PBEsol+SOC run on CoAgCu2 (space group P2/m) (remark: another spin order may be lower) finished: net magnetic moment = 1.40 μB per formula unit
r2SCAN run on NaBi5Nb4O18 (space group Cm) finished: net magnetic moment = 0.00 μB/formula unit
r2SCAN run on Co3PO4F3 (space group R3) finished: magnetic moment = 0.00 μB/formula unit
LDA run on MnAuLi (space group I4mm) (remark: another spin order may be lower) finished: magnetic moment per formula unit = 4.01 μB
r²SCAN+U run on Ti19O30 (space group P1) finished: net magnetic moment = 0.00 μB/formula unit
r2SCAN run on Y3Pd2Ga9 (space group Immm) finished: net moment = 0.00 μB/formula unit
r²SCAN+rVV10 run on Ca2O(OH)2 (space group P-3m1) finished: net magnetic moment per f.u. = 0.00 μ_B
r2SCAN run on NaCrTe2 (space group P-3m1) (remark: the magnetic order is undecided) finished: total magnetic moment = 0.00 μB/formula unit
LDA (VWN) run on ScIrFeGa (space group F-43m) (remark: another spin order may be lower) finished: net moment = 0.85 μB/formula unit
r²SCAN+rVV10 run on Ba5Sr3Ca8Si8 (space group P4mm) finished: total magnetic moment = 0.00 μB per formula unit
r2SCAN run on Be4S5 (space group C2/c) finished: net magnetic moment = 0.00 μB per formula unit
r2SCAN run on MgAu2In2 (space group P-3m1) finished: net magnetic moment per f.u. = 0.00 μ_B
r²SCANh run on Mg2ZnMoO6 (space group R3) finished: total spin moment = 0.00 μB per formula unit
r2SCAN run on dicobalt silicide (Co2Si) (space group Pnma) finished: net magnetic moment = 1.5 μB per formula unit
r²SCANh run on Ga16Mo7O42(SO6) (space group Fmmm) finished: net moment per formula unit = 0.00 μB
PBEsol run on Ni2GaS3 (space group Cc) finished: total magnetic moment = 0.00 μB/formula unit